First-principles data

When monoclinic AlNi$_{4}$V (C2/m) is calculated with BEEF-vdW, the unit cell volume (12 atoms) is 140.3 Å³.
We ran N12 on Ti3Ru2Zn (P4/mmm) and found that its cell volume (6 atoms) is 86.69 Å³.
We ran HSE06 hybrid DFT on tetragonal AgCuSiTe$_{4}$Zn (I$\bar{4}$) and found that its unit cell volume (Z = 2) is 456.0 Å³.
We ran rev-vdW-DF2 on beta-K2SO4-type O$_{4}$SeTl$_{2}$ and found that its unit-cell volume (28 atoms) is 528.4 Å³ and its volume per atom is 18.87 Å³.
When tetragonal Ba$_{3}$Ni$_{2}$O$_{12}$Sb$_{2}$Sr (P$\bar{4}$m2) is calculated with DFT (PBEsol), the cell volume V (20 atoms) is 251.0 Å³.
We ran DFT (PBE) on RhCd (P63/mmc) and found that its unit-cell volume (Z = 2) is 82.90 Å³ and its volume per atom is 20.72 Å³.
When alpha-BaZn2As2 (Pnma) is calculated with r2SCAN+rVV10, the cell volume V is 455.8 Å³ and the number of atoms in the cell is 20.
We ran HSE06 hybrid DFT on rhombohedral As$_{3}$B$_{2}$In$_{3}$P$_{2}$ (R3m) and found that its unit cell volume (hexagonal axes, Z = 3) is 637.3 Å³ and its volume per atom is 21.24 Å³.
We ran DFT (PBE) on Y2STe2 (P-6m2) and found that its unit cell volume is 170.9 Å³ and its number of atoms in the cell is 5.
When monoclinic LaRb$_{2}$Te$_{4}$Y (P2/m) is calculated with vdW-DF-cx, the cell volume (Z = 1) is 306.7 Å³.
We ran DFT (PBEsol) on orthorhombic Pb$_{2}$Rh$_{6}$SnTi$_{3}$ (Immm) and found that its unit-cell volume (Z = 2) is 376.0 Å³.
When TiSn3S5Se3 (R3m) is calculated with r2SCAN meta-GGA, the cell volume V (hexagonal axes, Z = 3) is 870.4 Å³ and the volume per atom is 24.18 Å³.
When KRbInCuCl6 (F-43m) is calculated with DFT (PBEsol), the unit-cell volume is 994.1 Å³ and the number of formula units Z is 4.
When rhombohedral F$_{6}$KOs (R$\bar{3}$) is calculated with r2SCAN meta-GGA, the cell volume (hexagonal axes) is 351.1 Å³, the number of atoms in the cell is 24 and the volume per atom is 14.63 Å³.
When rhombohedral C$_{7}$Si$_{5}$Ta$_{2}$ (R3m) is calculated with PET-OMat-S (machine-learned potential), the cell volume (hexagonal axes, 42 atoms) is 486.1 Å³.
When tetragonal AgMo$_{3}$ (P4/mmm) is calculated with DFT (PBE), the cell volume is 65.79 Å³ and the number of atoms in the cell is 4.